Simulation summary

Ba₂SrIn₂Sb₄ in C2/m, #12 | r2SCAN+rVV10 | Ba-5d N(EF) per eV per Ba atom 0.045 | Sr-4d N(EF) per eV per Sr atom 0.022 | In-5s N(EF) per eV per In atom 0.081 | In-5p N(EF) per eV per In atom 0.048 | Sb-5s N(EF) per eV per Sb atom 0.008 | Sb-5p N(EF) per eV per Sb atom 0.099
Li₃BS₃ in Pnma, #62, point defect P_S, site 4c at 0.3 0.25 0.16 | r2SCAN with HSE06 band edges | number of unpaired electrons in the +2 charge state 1 | number of unpaired electrons in the +1 charge state 0.00 | number of unpaired electrons in the 0 charge state 1 | number of unpaired electrons in the -1 charge state 0.00
Ca₄GeN₄ in P2₁/c, #14 | r2SCAN | energy above the hull (EAH) 0.0 meV per atom | cohesive energy Ec 4.48 eV per atom | mass density 3.47 g/cm3
PbPuBr₆ in C2/m, #12 | r2SCAN+rVV10 | computed min. direct gap 0.66 eV | computed band-gap energy (incl. SOC) 0.64 eV
Ho₃Cu₄Sn₄ in C2/m, #12 | r2SCAN | optical reflectivity R at 450 nm 50 % | optical reflectivity R at 550 nm 49 % | optical reflectivity R at 633 nm 48 % | optical reflectivity R at 650 nm 48 %
AlGe₄ in Cmmm, #65 | r2SCAN | mass density 4.79 g/cm3 | energy relative to competing phases 35 meV per atom | cohesive energy Ec 3.79 eV per atom | DOS at the Fermi level 0.10 per eV per atom
Ti₂VSnSe₈ in P3m1, #156 | rev-vdW-DF2 | mass density 5.467 g/cm3 | average nearest-neighbor distance 2.588 angstrom | cell length a 3.594 angstrom | lattice parameter c 24.36 angstrom | average distance from the Ti site to its 6 nearest neighbors 2.572 angstrom
full-Heusler Co₂MnSi | rVV10 | cell length a 5.648 angstrom; vs experiment: a = 5.656 Å (L21 full Heusler)
CuCdAlS₃ in Cm, #8, point defect Al_Cu⁰, 36-atom cell, from the pure elements | optPBE-vdW (remark: doubtful: it includes the strain energy of another functional's geometry) | formation energy E_f 2.03 eV
K₃Tl₃SnBr₈ in R3̄m, #166 | r2SCAN+rVV10 | zz component of the K electric-field-gradient tensor in its principal axis system 0.61 ×10²¹ V/m² | electric field gradient asymmetry η at the potassium nucleus 0.63 | absolute value of eQV_zz/h at the potassium nucleus 0.893 MHz | highest nuclear quadrupole resonance frequency of potassium 0.475 MHz | zz component of the Tl electric-field-gradient tensor in its principal axis system 3.71 ×10²¹ V/m² | electric field gradient asymmetry η at the thallium nucleus 0.52
Rb₂PuBr₆ in P2₁/c, #14 | r2SCAN+U | average Bader charge of Rb 0.87 e | average Bader charge of Pu 2.09 e | average Bader charge of Br -0.64 e
orthorhombic ScRuSi | r2SCAN | modulus of rigidity (G) 59 GPa | tensile modulus 158 GPa
Ag₃In₈Ga in C2, #5 | r2SCAN | bulk modulus B 56 GPa
amorphous hafnium silicon oxynitride (Hf₀.₅₁Si₀.₄₉O₁.₄₅₅N₀.₃₆₄) | r2SCAN with HSE06's shift (remark: a learned potential made the glass) | computed Eg (Tauc) 4.498 eV | refractive index at a wavelength of 633 nm 1.934
Hf₂MoAl₃ in R3̄m, #166 | r2SCAN | interband part of Im ε(ω) at a photon energy of 0.5 eV 52 | interband part of Im ε(ω) at a photon energy of 0.75 eV 53 | interband part of Im ε(ω) at a photon energy of 1 eV 39 | interband part of Im ε(ω) at a photon energy of 1.25 eV 31 | interband part of Im ε(ω) at a photon energy of 1.5 eV 23 | interband part of Im ε(ω) at a photon energy of 2 eV 19
MnCuZn6 in P4/mmm, -2% biaxial strain in the (001) plane | mTASK | net spin moment 0.48 μB per atom
Hf₇N₈ (212) surface in P1̄, #2 | the study of adsorption in HSE06 (starting from r2SCAN's structures) | HSE06 adsorption energy of CO -1.046 eV
Sc₂TeSe₂ in Immm, #71 | r2SCAN+rVV10 | bulk-to-shear modulus ratio 1.52 | longitudinal wave velocity 4.41 km s⁻¹ | shear wave velocity 2.61 km s⁻¹ | mean sound speed 2.89 km s⁻¹ | Debye temp. 288 K | κph,min 0.60 W/(m K)
ordered zinc-blende In₀.₅Ga₀.₅As, La diffusing interstitially, +3 charge state | RPA+ on HSE06's orbitals (remark: The program warned of gap_may_close) | hopping barrier within the (0 0 1) plane 0.78 eV
YMnInS₃ in Pnma, #62 | r2SCAN | electron effective mass along b 0.62 m_e | effective electron mass in the c direction 1.2 m_e | electron effective mass along a 2.1 m_e
amorphous ZrSiO4, Nb on Zr's site, mean over sites | HSE06 (remark: this method failed its lab check; a learned potential made the glass) | effective correlation energy U for charge state 0 0.94 eV
ScGa₂Sn in P4/mmm, #123, Sn-119 Moessbauer spectrometry | r2SCAN | δ(Sn) relative to CaSnO₃ or SnO₂ 2.09 mm/s | nuclear quadrupole splitting of Sn -1.20 mm/s | zz component of the Sn electric-field-gradient tensor in its principal axis system 14.5 ×10²¹ V/m² | electric field gradient asymmetry η at the tin nucleus 0.00
CaMn2P2 in P-3m1, -1.5% uniaxial strain along [0001] | r2SCAN | lowest zone-center optical phonon frequency (negative if imaginary) 134.3 1/cm
Ta₃S₂ in I4/mmm, #139, on the lattice of V3S2 | HSE06+D3(BJ) (remark: doubtful: a control may not isolate what it is meant to, or may not be quite as described) | lowest zone-center optical phonon frequency (negative if imaginary) 134.0 1/cm